First-principles data

With PBEsol, we obtain for neutral Zn on the Zr site (Zn_Zr) in Zr2Zn3Al3 (Pmmm, no. 47) (32-atom host supercell, chemical potentials taken from the elemental phases) a formation energy of 3.07 eV.

With MACE-MPA-0 (machine-learned potential), we obtain for PdAg4Sn (C2/m, no. 12) a lowest optical phonon at the zone centre (negative if imaginary) of 61.67 cm⁻¹.

Calculations on ZnRh2Te4 (Fd-3m, no. 227) with HSE06 yield an electronic permittivity of 14.9, a refractive index of 3.86, a birefringence of 0.000, a reflectance below the gap of 0.346 and an electronic polarisability of 34.2 Å³ per formula unit.

With r2SCAN+rVV10, we obtain for a film of bcc Cr(111) on tetragonal Ba4As2O(001) (remark: this method failed a lab check: work of separation) a work of separation of 1.30 J/m².

Calculations on SmRh3C (Pm-3m) with r²SCAN yield a formation energy of -0.50 eV/atom.

Calculations on TbAl (Pbcm, no. 57) with r²SCAN yield a permittivity at 633 nm (ε1) of -2.6 and a permittivity at 633 nm (ε2) of 20.

With HSE06 + spin-orbit coupling, we obtain for electrons in MgHgSn2P4 (I-4) a highest power factor over relaxation time (300 K) of 2.6 ×10¹⁰ W/(m K² s), a highest power factor over relaxation time (600 K) of 10 ×10¹⁰ W/(m K² s) and a highest power factor over relaxation time (900 K) of 23 ×10¹⁰ W/(m K² s).

Calculations on Ca3Ni2Zn2As4 (P-3m1, no. 164) with r²SCAN yield a bulk modulus of 74 GPa.

With r²SCAN, we obtain for Zr3MoCo8 (R3m, no. 160) a site moments (Mo) of 1.19 μB.

Calculations on Rh2GaSn (P4/mmm, no. 123) with r²SCAN yield an absorption of a small sphere in water (400 to 700 nm) of 16 μm²/μm³ and an absorption of a small sphere in water (700 to 1350 nm) of 6.1 μm²/μm³.

With r2SCAN+rVV10, we obtain for BaAuSb3 (P2_1/m, no. 11) a plasma frequency of 4.46 eV, a rms Fermi velocity of 8.31 ×10⁵ m/s, a resistivity times mean free path of 21.7 ×10⁻¹⁶ Ω m², a lowest plasma frequency of 1.50 eV, a highest plasma frequency of 6.48 eV and a resistivity times mean free path along best axis of 10.6 ×10⁻¹⁶ Ω m².

Calculations on Ba2ZnSbN (P2_1/m, no. 11) with r2SCAN+rVV10 yield a field gradient Vzz (Zn) of 13.4 ×10²¹ V/m², a field gradient's asymmetry (Zn) of 0.78, a quadrupole coupling size (Zn) of 39.5 MHz, a highest NQR line (Zn) of 10.8 MHz, a field gradient Vzz (Sb) of 8.40 ×10²¹ V/m² and a field gradient's asymmetry (Sb) of 0.88.

Calculations on ZnVMoO4 (C2/c, no. 15) with HSE06 yield an electronic permittivity of 5.24, a refractive index of 2.29, a birefringence of 0.261, a reflectance below the gap of 0.154 and an electronic polarisability of 11.1 Å³ per formula unit.

Calculations on Sr2TiO3F2 (P4/nmm) with r²SCAN yield a static dielectric constant of 17.9.

Calculations on the (0001) surface of Ti2CO (R3m) (ending in O over Ti) with r²SCAN yield a work function of 6.29 eV.

Calculations on the (11-20) surface of YNi4ZnSn2 (R-3m, no. 166) (8.4 Å thin film) with r²SCAN yield a surface energy of 1.36 J/m2.

Calculations on LaYCu2O2Se2 (P4mm, no. 99) with r2SCAN + spin-orbit coupling yield a undoped conductivity over relaxation time (900 K) of 0.00018 ×10¹⁸ per Ω m s.

With HSE06, we obtain for LaPt4Bi (F-43m, no. 216) a computed band gap of 0.00 eV.

With r2SCAN+rVV10, we obtain for InGeSe (R-3m, no. 166) a vibrational free energy (50 K) of 27 meV/atom, a vibrational free energy (100 K) of 22 meV/atom, a vibrational free energy (200 K) of -1 meV/atom, a vibrational free energy (298 K) of -35 meV/atom, a vibrational free energy (600 K) of -183 meV/atom and a vibrational free energy (1000 K) of -438 meV/atom.

Calculations on YFe2Si3 (Cmcm, no. 63) with r²SCAN yield a plasma frequency of 2.67 eV, a rms Fermi velocity of 2.84 ×10⁵ m/s, a resistivity times mean free path of 20.6 ×10⁻¹⁶ Ω m², a lowest plasma frequency of 2.40 eV, a highest plasma frequency of 2.92 eV and a resistivity times mean free path along best axis of 18.3 ×10⁻¹⁶ Ω m².

Calculations on Tl2UI2Br4 (C2/m, no. 12) with r2SCAN+U yield a site moments (U) of 1.94 μB.

Calculations on NdCuW2O8 (P-1, no. 2) with r2SCAN shifted to the HSE06 gap yield a refractive index at long wavelengths of 2.18, an electronic permittivity of 4.76, a refractive index at 589 nm of 2.30, a birefringence at long wavelengths of 0.259, a birefringence at 589 nm of 0.356 and an onset of direct absorption at 1 per μm of 2.74 eV.

Experimentally, Fe2Si (phase not stated) has a formation enthalpy of -77.9 kJ/mol. With r²SCAN, we obtain for Fe2Si (Cmcm) a formation energy of -0.17 eV/atom.

With r²SCAN, we obtain for Ta4Nb4Pd (I4/mmm, no. 139) a width of hyperbolic range of 0.00 eV and a mean interband ε2 from 800 to 2500 nm of 60.